According to Boltzmann equation in r2SCAN+U, with Rh's mass set to 204, orthorhombic RhVO4 (rhodium vanadate) [#63] (temperature: 300, grain: 50, mass of: Rh, mass: 204.0) has a share of the lattice thermal conductivity that is tunnelling between modes at 300 K by the Boltzmann equation in r2SCAN+U, with one element's mass changed of 0.35 %, a share of the heat-carrying phonons' scattering that is by four-phonon collisions at 300 K by the Boltzmann equation in r2SCAN+U, with one element's mass changed of 3.8 %, a free path beyond which half of the heat is carried at 300 K by the Boltzmann equation in r2SCAN+U, with one element's mass changed of 187.0 nm, a lattice thermal conductivity along a at 300 K by the Boltzmann equation in r2SCAN+U, with one element's mass changed of 29.54 W/(m K), a lattice thermal conductivity along b at 300 K by the Boltzmann equation in r2SCAN+U, with one element's mass changed of 28.86 W/(m K) and a lattice thermal conductivity along c at 300 K by the Boltzmann equation in r2SCAN+U, with one element's mass changed of 47.56 W/(m K).